Calculated properties

Compound  Space group  Method  Result
Cu2SrBaS2F2  #99  DFT (r2SCAN)  unit cell volume (8 atoms) 142.9 Å³
Fe2Ca2Ge2C  #12  hybrid DFT (HSE06)  unit cell volume (Z = 2) 230.1 Å³
Lu2Au2Sn  P42/mnm  SevenNet-0 (machine-learned potential)  unit cell volume (Z = 4) 453.6 Å³
Pd2In3  P-3m1  DFT (r2SCAN)  unit cell volume (Z = 1) 99.95 Å³